When orthorhombic intermetallic Cu6Au5Ga (space group Cmmm) is calculated with DFT (r2SCAN), the DOS at EF with SOC is 0.29 per eV per atom. We ran DFT (r2SCAN) on orthorhombic intermetallic VNiPt2 (space group Pmmn) and found that its DOS at EF with SOC is 0.66 per eV per atom and its E_coh (SOC) is 5.36 eV per atom. When Mg3Pd12Te (space group P4/mmm) is calculated with DFT (r2SCAN), the DOS at EF with SOC is 0.90 per eV per atom. We ran DFT (r2SCAN) on Y3IrZn3 (space group C2/m) and found that its DOS at EF with SOC is 0.76 per eV per atom and its E_coh (SOC) is 3.81 eV per atom. When orthorhombic intermetallic CaAuSn (space group Pnma) is calculated with DFT (r2SCAN), the DOS at EF with SOC is 0.29 per eV per atom. We ran DFT (r2SCAN) on orthorhombic intermetallic Pd2In2Sn (space group Pmmn) and found that its DOS at EF with SOC is 0.28 per eV per atom. We ran DFT (r2SCAN) on ThP2 (space group Pnma) and found that its DOS at EF with SOC is 0.11 per eV per atom. When rhombohedral Cd4 Na1 P2 Sb1 (space group R-3m) is calculated with r²SCAN+rVV10, the DOS at EF with SOC is 0.014 per eV per atom. We ran DFT (r2SCAN) on tetragonal Ca4 Sb1 Si1 (space group P4/mmm) and found that its DOS at EF with SOC is 0.44 per eV per atom. When orthorhombic intermetallic FeNiPt2 (space group Pmmm) is calculated with DFT (r2SCAN), the DOS at EF with SOC is 0.79 per eV per atom and the E_coh (SOC) is 5.12 eV per atom. When rhombohedral intermetallic HfMo2Fe9 (space group R-3m) is calculated with DFT (r2SCAN), the DOS at EF with SOC is 0.55 per eV per atom. When Ti2InSb3 (space group P-4m2) is calculated with DFT (r2SCAN), the DOS at EF with SOC is 0.23 per eV per atom.